half-Heusler HfPtGe (F-43m); PET-OMat-S+D3(BJ) (machine-learned potential); conventional cell volume 229.4 Å³; number of formula units Z 4
VTa₂C₃ (P3̄m1); PBE; cell volume V 63.36 Å³; number of formula units Z 1
MoSi2-type Ti₂Pd; LDA; cell volume (Z = 2) 90.39 Å³
WBO₃ (R3̄c); r2SCAN; conventional cell volume (hexagonal axes, Z = 6) 300.9 Å³
RuAsSe (P2₁); HSE06; volume of the unit cell (12 atoms) 207.6 Å³
KSn₂Br₅ (I4/mcm); HSEsol; cell volume V (Z = 4) 984.3 Å³; volume per atom 30.76 Å³
CsKCa2Sb2 (P4mm); HSE06; volume of the conventional unit cell 250.8 Å³; number of formula units Z 1
Pb6MoW3O18 (R3); r2SCAN; conventional cell volume (hexagonal axes) 1290 Å³; number of formula units Z 3; volume per atom 15.36 Å³
Ni₂SnSb (P6̄m2); PBEsol; volume of the unit cell (Z = 1) 66.91 Å³
PbSn (P63/mmc); r2SCAN; cell volume V (4 atoms) 127.5 Å³
Cd3BeTe4 (Cmc21); HSE06; unit-cell volume 1010 Å³; number of formula units Z 4; volume per atom 31.55 Å³
SbBN₂ (P3̄m1); rev-vdW-DF2; conventional cell volume (8 atoms) 112.4 Å³
MgTi₃N (Pm3̄m); WC; cell volume V (Z = 1) 71.80 Å³
HgZnCr2O8 (Pm); r2SCAN+rVV10; cell volume 150.5 Å³; number of formula units Z 1
RbNa₃O₁₂ (I4̄2m); SevenNet-l3i5 (machine-learned potential); unit cell volume (32 atoms) 462.3 Å³
Co3CuInSb (P3m1); AM05; unit-cell volume (6 atoms) 79.34 Å³
MnPd2Sn (Fm-3m); PBEsol; unit cell volume 252.6 Å³; number of formula units Z 4
AlGa₃O₄F₄ (P3m1); LDA; cell volume (12 atoms) 132.9 Å³; volume per atom 11.07 Å³
PtNi₂Pb (I4̄m2); rMS-RPBEl; conventional cell volume 117.2 Å³; number of formula units Z 2; volume per atom 14.65 Å³
Li₃CrH₆ (R3̄c); r2SCAN; volume of the unit cell (hexagonal axes, 60 atoms) 537.6 Å³
LaPd₄Zn (Cmmm); MACE-MPA-0 (machine-learned potential); cell volume (Z = 2) 223.4 Å³; volume per atom 18.61 Å³
Ba₄SnH₁₀ (I4/m); PET-MAD-S 1.6 (machine-learned potential); volume of the conventional unit cell (30 atoms) 564.6 Å³
TiIrGe (P6̄m2); HSE06; volume of the unit cell (Z = 1) 44.39 Å³
Mo₄Ag (I4/m); r2SCAN; conventional cell volume 159.7 Å³; number of atoms in the cell 10; volume per atom 15.97 Å³
PbMgSSe (Cm); MACE-MPA-0 (machine-learned potential); unit cell volume (Z = 4) 389.1 Å³
AlGa₃N₂P₂ (Pm); MACE-MPA-0 (machine-learned potential); volume of the conventional unit cell 124.0 Å³; number of atoms in the cell 8; volume per atom 15.50 Å³
Sr₂ZrTiO₆ (Amm2); PET-OMAD-S+D3(BJ) (machine-learned potential); cell volume V 256.7 Å³; number of formula units Z 2
Ag2In2Te3Se (C2); PBEsol; unit cell volume 503.8 Å³; number of atoms in the cell 16
KTlI2 (R-3m); PBEsol; conventional cell volume (hexagonal axes, 12 atoms) 506.2 Å³
Ta3SeS8 (P21/m); vdW-DF-cx; unit cell volume (24 atoms) 436.3 Å³
Fr₅Cl₂I₃ (C2/m); HSE06; cell volume V 1113 Å³; number of atoms in the cell 20; volume per atom 55.67 Å³
PbZnF4 (I41/a); r2SCAN; unit cell volume 358.1 Å³; number of formula units Z 4